Computed values

Compound  Symmetry  Functional  Remark  Result
Ca2MgBiSb  Cmc21  r2SCAN and r2SCAN+rVV10  -  optical permittivity ε_opt 10.3; ionic dielectric constant 9.17; index of refraction 3.21; Δn 0.059; below-gap reflectance 0.276; clamped-ion polarisability 27.1 Å³ per formula unit
ullmannite-type IrBiTe  -  DFT-r2SCAN  -  optical permittivity ε_opt 23.4; ionic dielectric constant 7.41; index of refraction 4.83; Δn 0.000; below-gap reflectance 0.432; clamped-ion polarisability 14.9 Å³ per formula unit
Ba3Ta2VO9  P-3m1  r2SCAN+U and HSE06  -  optical permittivity ε_opt 5.06; ionic dielectric constant 17.5; index of refraction 2.25; Δn 0.000; below-gap reflectance 0.148; clamped-ion polarisability 28.3 Å³ per formula unit
AlZnPSe  R3m  HSEsol  -  optical permittivity ε_opt 6.72; lowest zone-center optical phonon frequency 81 cm-1; highest Γ-point phonon frequency including LO–TO splitting 484 cm-1
Mg4ZnSe5  R3m  DFT-HSE06  -  optical permittivity ε_opt 4.57; index of refraction 2.14; Δn 0.024; below-gap reflectance 0.132; clamped-ion polarisability 32.8 Å³ per formula unit
MnSr2Ge2O7  P-421m  DFT-HSE06  -  optical permittivity ε_opt 2.93; index of refraction 1.71; Δn 0.005; below-gap reflectance 0.069; clamped-ion polarisability 17.1 Å³ per formula unit
Sr4O3F2  C2/m  DFT-r2SCAN  -  optical permittivity ε_opt 2.80; ionic dielectric constant 7.04; index of refraction 1.67; Δn 0.070; below-gap reflectance 0.064; clamped-ion polarisability 15.3 Å³ per formula unit
SbS2  C2/m  DFT-HSE06  -  optical permittivity ε_opt 10.0; index of refraction 3.16; Δn 0.908; below-gap reflectance 0.270; clamped-ion polarisability 12.9 Å³ per formula unit
VSiF6  R-3  r2SCAN+U and HSE06  -  optical permittivity ε_opt 2.07; ionic dielectric constant 2.07; index of refraction 1.44; Δn 0.006; below-gap reflectance 0.032; clamped-ion polarisability 5.77 Å³ per formula unit
AlAgBaF6  P312  DFT-r2SCAN  has imaginary modes  optical permittivity ε_opt 2.17; index of refraction 1.47; Δn 0.025; below-gap reflectance 0.037; clamped-ion polarisability 9.79 Å³ per formula unit; ω_LO,max 641 cm-1
Gd3Lu5O12  P1  DFT-HSE06  -  optical permittivity ε_opt 3.68; index of refraction 1.92; Δn 0.001; below-gap reflectance 0.099; clamped-ion polarisability 32.8 Å³ per formula unit
Sr6YRhB6O18  R-3  DFT-r2SCAN  -  optical permittivity ε_opt 3.32; ionic dielectric constant 6.93; index of refraction 1.82; Δn 0.049; below-gap reflectance 0.085; clamped-ion polarisability 41.0 Å³ per formula unit